Calculated properties

When YbC6 in P63/mmc is calculated with r2SCAN, the unit cell volume (Z = 2) is 142.8 Å³.
When ZrTaTe₄ in #12 is calculated with r²SCAN+rVV10, the conventional cell volume is 347.2 Å³, the number of atoms in the cell is 12 and the volume per atom is 28.93 Å³.
When B₃Se₂S₃I in #11 is calculated with r²SCAN+rVV10, the volume of the unit cell (Z = 8) is 1840 Å³.
When Sr₃WO₆ in #12 is calculated with r2SCAN, the volume of the conventional unit cell (Z = 2) is 299.4 Å³.